{"formula": "Ti8C2N5", "sg": "Immm", "xc": "r²SCAN", "mass per unit volume [g/cm^3]": 5.15, "formation energy with respect to competing phases [meV/atom]": 5, "cohesive energy [eV per atom]": 6.75, "DOS at the Fermi level [per eV per atom]": 0.34}
{"formula": "LiSnSe2", "sg": "Cm, no. 8", "xc": "r2SCAN+rVV10", "mass per unit volume [g/cm^3]": 4.55, "formation energy with respect to competing phases [meV/atom]": 34, "cohesive energy [eV per atom]": 3.42}
{"formula": "zinc tantalate (ZnTa2O6)", "sg": "Pbcn, no. 60", "xc": "r²SCAN", "mass per unit volume [g/cm^3]": 8.50, "formation energy with respect to competing phases [meV/atom]": 21, "cohesive energy [eV per atom]": 6.60}
{"formula": "amorphous Ti74Hf19Ba7 oxide", "xc": "r2SCAN+rVV10", "remark": "a learned potential made the glass", "dens. [g/cm^3]": 5.23}
{"formula": "MgPt4ZnAl2", "sg": "R-3m, no. 166", "xc": "r²SCAN", "remark": "elastically unstable", "mass per unit volume [g/cm^3]": 13.2}
{"formula": "Ba2Ta2O7", "sg": "Cmcm, no. 63", "xc": "r²SCAN", "mass per unit volume [g/cm^3]": 7.64, "formation energy with respect to competing phases [meV/atom]": 14, "cohesive energy [eV per atom]": 6.92}
{"formula": "Zr5CoSb3", "sg": "P6_3/mcm, no. 193", "xc": "r²SCAN", "mass per unit volume [g/cm^3]": 7.84, "formation energy with respect to competing phases [meV/atom]": 16, "cohesive energy [eV per atom]": 5.25, "DOS at the Fermi level [per eV per atom]": 0.53}
{"formula": "CaSnS2", "sg": "P4/mmm", "xc": "GGA-PBEsol", "mass per unit volume [g/cm^3]": 4.001, "average nearest-neighbor distance [Å]": 2.848, "length of lattice vector a [Å]": 4.030, "cell length c [Å]": 5.696, "minimum distance from Sn to any other atom [Å]": 2.848}
{"formula": "LaFe4Si4", "sg": "I4/m, no. 87", "xc": "r²SCAN", "mass per unit volume [g/cm^3]": 5.84}
{"formula": "AlSnAsO4", "sg": "P1, no. 1", "xc": "r2SCAN+rVV10", "mass per unit volume [g/cm^3]": 5.25, "formation energy with respect to competing phases [meV/atom]": 131, "cohesive energy [eV per atom]": 5.16}
{"formula": "OsSb2O7", "sg": "P21/c", "xc": "r2SCAN+rVV10", "mass per unit volume [g/cm^3]": 8.11, "cohesive energy [eV per atom]": 4.79}
{"formula": "amorphous tin-antimony-selenium (6 at.% Sn, 59 at.% Sb and 35 at.% Se)", "xc": "r2SCAN+rVV10", "remark": "a learned potential made the glass", "mass density ρm [g/cm^3]": 5.754, "Young's modulus E [GPa]": 26.215, "average coordination number": 2.903, "bond length (mean) [Å]": 2.789, "energy of formation ΔEf [eV per atom]": -0.060}
{"formula": "CsPd2O3", "sg": "R-3m, no. 166", "xc": "r²SCAN", "mass per unit volume [g/cm^3]": 5.81, "formation energy with respect to competing phases [meV/atom]": -43, "cohesive energy [eV per atom]": 3.79}
{"formula": "iron-cobalt-boron amorphous alloy (58 at.% Fe, 18 at.% Co and 24 at.% B)", "xc": "r²SCAN", "remark": "a learned potential made the glass", "dens. [g/cm^3]": 7.48}
{"formula": "Ag2SnF6", "sg": "P-31m, no. 162", "xc": "r²SCAN", "mass per unit volume [g/cm^3]": 5.391, "average nearest-neighbor distance [Å]": 2.083, "length of lattice vector a [Å]": 5.574, "cell length c [Å]": 5.132, "⟨dNN⟩ (Ag site, 6-fold coordination) [Å]": 2.447}
{"formula": "ScRu3Ge", "sg": "P2_1/m, no. 11", "xc": "r²SCAN", "mass per unit volume [g/cm^3]": 8.97, "formation energy with respect to competing phases [meV/atom]": 192, "cohesive energy [eV per atom]": 5.68, "DOS at the Fermi level [per eV per atom]": 0.82}
{"formula": "Sc2FeAl4Si2", "sg": "I4/mmm, no. 139", "xc": "r²SCAN", "mass per unit volume [g/cm^3]": 3.44, "formation energy with respect to competing phases [meV/atom]": 31, "cohesive energy [eV per atom]": 4.53, "DOS at the Fermi level [per eV per atom]": 0.39}
{"formula": "TiRhAg", "sg": "C2/c, no. 15", "xc": "r²SCAN", "mass per unit volume [g/cm^3]": 9.236, "average nearest-neighbor distance [Å]": 2.597, "length of lattice vector a [Å]": 4.940, "cell length b [Å]": 8.224, "cell length c [Å]": 4.886, "β (conventional cell) [degrees]": 110.4}
{"formula": "iron-tantalum-copper-phosphorus amorphous alloy (68 at.% Fe, 16 at.% Ta, 7 at.% Cu and 9 at.% P)", "xc": "r²SCAN", "remark": "a learned potential made the glass; some cells are partly ordered", "dens. [g/cm^3]": 9.63}
{"formula": "SrY3Pd4Bi5", "sg": "P-4m2", "case": "no spin", "xc": "r²SCAN", "mass per unit volume [g/cm^3]": 8.60, "cohesive energy [eV per atom]": 4.08, "DOS at the Fermi level [per eV per atom]": 0.279}
{"formula": "MoFe4Ni", "sg": "F-43m, no. 216", "xc": "r²SCAN", "mass per unit volume [g/cm^3]": 8.67}
{"formula": "PbCu15ZnGa8Al7Te32", "sg": "P-4, no. 81", "xc": "HSEsol", "mass per unit volume [g/cm^3]": 5.76, "formation energy with respect to competing phases [meV/atom]": 29}
{"formula": "YRu(BO3)2", "sg": "R-3, no. 148", "xc": "r²SCAN", "mass per unit volume [g/cm^3]": 4.85, "formation energy with respect to competing phases [meV/atom]": 77, "cohesive energy [eV per atom]": 6.50}
{"formula": "Ba4Ir2O9", "sg": "P-62m, no. 189", "xc": "r²SCAN", "mass per unit volume [g/cm^3]": 7.14, "formation energy with respect to competing phases [meV/atom]": 29, "cohesive energy [eV per atom]": 5.27}